r²SCAN+rVV10 with HSE06 band edges run on Tc3Se4I (#14), selenium monovacancy, site multiplicity 4, Wyckoff letter e, coordinates 0.3 0.6 0.26 finished: unpaired electrons (charge +1) = 1, unpaired electrons (charge 0) = 0.00
r²SCAN with HSE06 band edges run on P2O5 (Fdd2), N on O's site, site 16b at 0.07 0.36 0.47 (remark: further charges may be stable) finished: unpaired electrons (charge 0) = 1, unpaired electrons (charge -1) = 0.00
r²SCAN with HSE06 band edges run on In2Ti2O7 (C2/m), interstitial H finished: unpaired electrons (charge +1) = 0.00, unpaired electrons (charge 0) = 1, unpaired electrons (charge -1) = 0.00
r²SCAN+rVV10 with HSE06 band edges run on potassium copper niobium selenide KCu2NbSe4 (#40), iron dopant on a niobium site finished: unpaired electrons (charge +1) = 2, unpaired electrons (charge 0) = 3, unpaired electrons (charge -1) = 4, unpaired electrons (charge -2) = 5
r²SCAN with HSE06 band edges run on YPS (#62), arsenic dopant on a sulfur site, 4c lattice site at (0.49, 0.25, 0.69) in reduced coordinates finished: unpaired electrons (charge +1) = 0.00, unpaired electrons (charge 0) = 1, unpaired electrons (charge -1) = 0.00
r²SCAN with HSE06 band edges run on GaAl3N4 (Cm), Ga vacancy finished: unpaired electrons (charge +3) = 0.00, unpaired electrons (charge +1) = 0.00, unpaired electrons (charge 0) = 3, unpaired electrons (charge -1) = 2, unpaired electrons (charge -2) = 1, unpaired electrons (charge -3) = 0.00
r²SCAN with HSE06 band edges run on paracelsian-type SrGa2Si2O8, silicon monovacancy, site multiplicity 4, Wyckoff letter e, coordinates 0.45 0.7 0.06 finished: unpaired electrons (charge -4) = 0.00
r²SCAN with HSE06 band edges run on Cu2CdSnSe2S2 (#5), nitrogen dopant on a selenium site finished: unpaired electrons (charge 0) = 1, unpaired electrons (charge -1) = 0.00
r²SCAN+rVV10 with HSE06 band edges run on barium calcium aluminum phosphide Ba2CaAl2P4 (#12), phosphorus monovacancy, 4i site at (0.47, 0, 0.25) (remark: further charges may be stable) finished: unpaired electrons (charge +2) = 1, unpaired electrons (charge +1) = 0.00
r²SCAN with HSE06 band edges run on beta-Ca3Al2N4, lithium dopant on a calcium site, site multiplicity 4, Wyckoff letter e, coordinates 0 0.1 0.25 finished: unpaired electrons (charge +2) = 1, unpaired electrons (charge +1) = 0.00, unpaired electrons (charge 0) = 1, unpaired electrons (charge -1) = 0.00
r²SCAN with HSE06 band edges run on Ca2SiS4 (Pnma), Li on Ca's site, site 4a at 0 0 0 finished: unpaired electrons (charge +1) = 0.00, unpaired electrons (charge 0) = 1, unpaired electrons (charge -1) = 0.00
r²SCAN with HSE06 band edges run on AgCuHgSiSe4 (#82), mercury monovacancy (remark: further charges may be stable) finished: unpaired electrons (charge -1) = 1, unpaired electrons (charge -2) = 0.00
r²SCAN with HSE06 band edges run on Al2SiO5 (Pnnm), P on Si's site finished: unpaired electrons (charge +1) = 0.00, unpaired electrons (charge 0) = 1, unpaired electrons (charge -1) = 0.00
r²SCAN with HSE06 band edges run on orthorhombic magnesium germanium nitride, germanium-on-nitrogen antisite, site at 0.1 0.14 0.41, multiplicity 4, Wyckoff letter a (remark: further charges may be stable) finished: unpaired electrons (charge +3) = 0.00, unpaired electrons (charge +2) = 1, unpaired electrons (charge 0) = 1, unpaired electrons (charge -1) = 0.00
r²SCAN+rVV10 with HSE06 band edges run on La3CuSnSe7 (P63), Cu vacancy (remark: further charges may be stable) finished: unpaired electrons (charge 0) = 1, unpaired electrons (charge -1) = 0.00
r²SCAN with HSE06 band edges run on calcium tin oxide Ca6SnO8 (#225), lithium dopant on a calcium site finished: unpaired electrons (charge +2) = 1, unpaired electrons (charge +1) = 0.00, unpaired electrons (charge 0) = 1, unpaired electrons (charge -1) = 0.00
r²SCAN with HSE06 band edges run on Ag2ZnSiS4 (#7), iron dopant on a zinc site finished: unpaired electrons (charge +1) = 5, unpaired electrons (charge 0) = 4, unpaired electrons (charge -1) = 3
r²SCAN with HSE06 band edges run on Zn4SeS3 (#160), zinc monovacancy, site at 0 0 0, multiplicity 3, Wyckoff letter a finished: unpaired electrons (charge +2) = 0.00, unpaired electrons (charge 0) = 0.00, unpaired electrons (charge -1) = 1, unpaired electrons (charge -2) = 0.00
r²SCAN with HSE06 band edges run on Mg5SeS4 (#139), aluminum dopant on a magnesium site, site multiplicity 4, Wyckoff letter e, coordinates 0 0 0.2 (remark: further charges may be stable) finished: unpaired electrons (charge +1) = 0.00, unpaired electrons (charge 0) = 1
r²SCAN with HSE06 band edges run on CaH2P2O7 (calcium acid pyrophosphate) (#15), native oxygen interstitial finished: unpaired electrons (charge +2) = 0.00, unpaired electrons (charge +1) = 1, unpaired electrons (charge 0) = 0.00, unpaired electrons (charge -1) = 1, unpaired electrons (charge -2) = 0.00
r²SCAN with HSE06 band edges run on SrSiO3 (strontium metasilicate) (#2), aluminum dopant on a silicon site, 2i site at (0.04, 0.02, 0.7) finished: unpaired electrons (charge +1) = 0.00, unpaired electrons (charge 0) = 1, unpaired electrons (charge -1) = 0.00
r²SCAN with HSE06 band edges run on inverse spinel magnesium gallate (#74), magnesium-on-gallium antisite, site at 0 0 0, multiplicity 4, Wyckoff letter a (remark: further charges may be stable) finished: unpaired electrons (charge 0) = 1, unpaired electrons (charge -1) = 0.00
r²SCAN with HSE06 band edges run on alpha-Ga4GeO8 (C2/m), Cr on Ga's site, site 4i at 0.24 0 0.64 (remark: further charges may be stable) finished: unpaired electrons (charge +1) = 2, unpaired electrons (charge 0) = 3
r²SCAN with HSE06 band edges run on beryllium zinc tin arsenide BeZnSn2As4 (#82), zinc monovacancy (remark: further charges may be stable) finished: unpaired electrons (charge +2) = 0.00, unpaired electrons (charge +1) = 1, unpaired electrons (charge 0) = 0.00, unpaired electrons (charge -2) = 0.00